Calculated properties

film of orthorhombic NaAlF4(010) on orthorhombic Zn2SnO4(100) [spinel (110)] by r²SCAN+rVV10 => work per unit area to separate the interface into two free surfaces 0.662 J m⁻², shortest distance across the interface 1.94 Å, interface dipole -0.757 eV
sodium calcium protactinium sulfide Na2Ca3PaS6 (C2/m, monoclinic) by r2SCAN => minimum Pa–S interatomic distance 2.75 Å, minimum Ca–S interatomic distance 2.80 Å, minimum Na–S interatomic distance 2.88 Å
Ba3Al2ThO8 (Pc) by Boltzmann equation in the hybrid HSE06 => average phonon linewidth-to-frequency ratio at 600 K from the Boltzmann transport equation with HSE06 8.01 %
zirconium titanium gold oxide Zr2TiAuO (P4/mmm, tetragonal) by r2SCAN => partial DOS of Zr 4d states at EF per eV and Zr atom 0.76, partial DOS of Ti 3d states at EF per eV and Ti atom 0.58, partial DOS of Au 5d states at EF per eV and Au atom 0.12, partial DOS of O 2p states at EF per eV and O atom 0.050